| Formula | Space group | Case | Method | Magnetic moment [μB/atom] |
|---|---|---|---|---|
| Cr2RhPt9 | P4/mmm | - | r2SCAN | 0.0 |
| MnP-type ruthenium monophosphide | - | - | r2SCAN | 0.0 |
| rhombohedral Pd4Ni | R-3m | - | r2SCAN | 0.5 |
| tetragonal FeTa3 | P4/mmm | - | r2SCAN | 0.0 |
| monoclinic Rh4Sc7Y3 | C2/m | - | r2SCAN | 0.0 |
| Ti2V2C3 | C2/m | (001) surface, 9.9 Å film | r2SCAN | 0.2 |
| hexagonal TiScGe | P-62m | - | r2SCAN | 0.1 |
| tetragonal MnMgSi | P4/nmm | +2.4% uniaxial strain along [001] | rVV10 | 0.6 |
| orthorhombic OsHgNaO4 | Cmcm | - | r2SCAN+rVV10 | 0.0 |
| YNi9In2 | P4/mbm | - | r2SCAN | 0.0 |
| Rb5ZnGeBr3 | Pmma | - | r2SCAN | 0.0 |
| monoclinic Rh4TiSc3AsTe3 | Pm | - | r2SCAN+rVV10 | 0.0 |
| monoclinic WAcO4 | C2/c | - | r2SCAN+U | 0.0 |
| orthorhombic RhFe5Ti6 | Cmmm | - | r2SCAN | 0.1 |
| tetragonal Cu2TiCa | P4/mmm | - | LDA | 0.0 |
| rhombohedral Ti2Te3 | R-3 | - | r2SCAN+rVV10 | 0.2 |